According to r²SCAN+rVV10, trigonal AlPO4(10-10) on α-Cr2O3(01-12), fit 2 has a work of separation (WoS) of 1.16 J m-2, a shortest nearest-neighbor distance across the interface of 1.77 angstrom and a dipole potential step across the interface of 2.55 eV.

According to DD-r²SCANH, MgCd5Te6 (C222) (+4.5% shear strain between [010] and [001]) has a calculated minimum direct band gap of 2.028 eV.

At the r²SCAN+DMFT at 600 K with a fixed double counting level, Fe4NaP12 (Im-3) (double counting: fixed, bands: r2scan, kelvin: 600) shows a relative change in resistivity for a tenfold reduction in the assumed scattering rate of 43 % and a paramagnetic DMFT electronic thermal conductivity at 600 K of 7.7 W m-1 K-1.

At the r²SCAN+U+rVV10 level, H7N2O5PV (P21) shows an elastic constant C44 of 20.4 GPa, an elastic constant C55 of 26.9 GPa, an elastic constant C66 of 32.0 GPa, an elastic constant C15 of 2.4 GPa, an elastic constant C25 of 5.4 GPa and an elastic constant C35 of 7.2 GPa.

At the r²SCAN+U level, Co2O11Se2V2 (P21/m) shows a dE_g/dP of -51.9 meV/GPa, a calculated band-gap deformation potential dE_g/d ln V of 3.10 eV, a calculated rate of change of the minimum vertical gap with the natural logarithm of volume of 3.16 eV, a fractional change in magnetic moment per fractional change in volume of 0.00 and a hydrostatic bulk modulus of 59.8 GPa.

At the r²SCAN level, NiPtSn2Zr2 (Pm) shows a distance to the convex hull of 16 meV atom⁻¹, a cohesive energy per atom of 5.64 eV per atom, a D_calc of 9.14 g/cm³ and a formation enthalpy with spin-orbit coupling of -0.936 eV per atom.

According to r²SCAN+rVV10 with HSE06 band edges, pyrite-type RuTe2(110) on a cubic Si(110) substrate has a VBM of RuTe2 relative to Si of -0.534 eV and a CBM of RuTe2 relative to Si of -0.949 eV.

According to r²SCAN, GaMnRuTa (F-43m) has a density of states at the Fermi level with spin-orbit coupling of 0.49 per eV per atom.

At the r²SCAN+rVV10 with HSE06 band edges level, Sr-terminated SrSnO3(010) (orthorhombic perovskite structure) covered by Sn(100) shows an n-type Schottky barrier height of 0.252 eV.

According to mBEEF, Co6MoNb (P4/mmm) has a magnetic moment of 0.67 μ_B/atom.

According to r²SCAN+rVV10 shifted to the HSE06 gap, Ba2Bi2Ge (P21/c) has a calculated absorption edge offset above E_g of 0.45 eV, an E_onset (direct absorption, α = 10/μm) of 1.32 eV, an α_direct at λ = 589 nm of 40 per μm and an ideal solar cell efficiency for a 0.5 μm thick absorber with direct absorption only of 8.7 %.

According to vdW-DF2, AgCuGa2Mn4 (Pm) (in the V4CuAgGa2 lattice) has an average DOS within approximately ±0.2 eV of the Fermi level of 1.023 states/eV per atom, a spin polarization near the Fermi level of 55.10 % and a maximum local spin moment of 2.847 Bohr magnetons.

According to dielectric-dependent PBE0, amorphous Al1O0.33N0.78 on monolayer WSe2 (remark: a learned potential made the glass; this method failed its lab check) has a calculated dielectric film band gap (E_g) of 4.363 eV.

According to r²SCAN, CuPdPtTa (I-4m2) has an interband contribution to ε_2 at 3 eV of 23 and an interband contribution to ε_2 at 5 eV of 12.

At the r²SCAN+rVV10 level, NaP15 (P-1) shows a distance to the convex hull of 0.0 meV atom⁻¹, a cohesive energy per atom of 3.50 eV per atom and a D_calc of 2.36 g/cm³.

According to r²SCAN with HSE06 band edges, carbon substituting for arsenic in AsBePSi (Cc) has an acceptor level (0/−1) above E_v of 0.05 eV and an acceptor level (0/−1) below E_c of 1.66 eV.